orthorhombic lead monoselenide (PbSe) (space group No. 63), freestanding sheet, 3-layer by rev-vdW-DF2 -> cleavage energy 0.4 J/m2
tetragonal barium diselenide (BaSe₂) (space group No. 140) by HSE06 -> theoretical electronic band gap 1.7 eV
Ba2CePtO6 (space group Fm-3m) by PBE -> density ρ 7.65 g/cm^3, energy relative to competing phases -57 meV atom⁻¹, cohesive energy Ec 5.63 eV per atom
hexagonal Mo₃O₈Zn₂ (space group No. 186) by r²SCAN with independent particles and HSE06's gap, at long wavelengths -> Δn(ω→0) in the IPA 0.495, zero-frequency IPA refractive index n(0) 2.59
bcc elemental iron by PBE -> unit-cell edge length a 2.843 Å [expt.: a = 2.87 Å (approximate)]
rhombohedral In₂SSe (space group No. 160), freestanding sheet, 4-layer by PBE+D3(BJ) -> cleavage energy 0.3 J/m2
tetragonal Fe₂GeSiTm (space group No. 107), periodic 1/1 multilayer by PBE -> spin polarization near the Fermi level -74.41 %, maximum local spin moment 1.397 μ_B
monoclinic As₂MnO₇ (space group No. 4) by r²SCAN+U -> density ρ 4.00 g/cm^3, energy relative to competing phases 10 meV atom⁻¹
tetragonal GdGeSc (space group No. 139) by r²SCAN -> compression modulus 75 GPa
trigonal InN₃ScY (space group No. 156) by PBEsol -> theoretical minimum direct band gap 1.971 eV
monoclinic LiS₂Sb (space group No. 9) by the Wannier-Mott model (on r²SCAN's masses and permittivity) -> a_exc (Wannier-Mott) 34.6 Å, Wannier-Mott exciton binding energy 0.022 eV
orthorhombic AlLa₂S₆Sc (space group No. 26), spin polarization neglected by PBE -> theoretical minimum direct energy gap 0.56 eV